{"formula": "ZnSnSb2(110)/AgAlTe2(110) junction, coincidence cell 3", "xc": "r2SCAN+rVV10 with dielectric-dependent hybrid r2SCAN band edges", "remark": "this method missed its lab check", "valence offset (film less substrate) [eV]": 1.00, "conduction offset (film less substrate) [eV]": -0.96}
{"formula": "Li2ZrTeO6", "sg": "#146", "xc": "r²SCAN", "gap slope with pressure [meV/GPa]": 34.3, "theoretical gap slope with log volume [eV]": -4.58, "theoretical least direct gap slope with log volume [eV]": -6.07, "hydrostatic bulk modulus [GPa]": 134}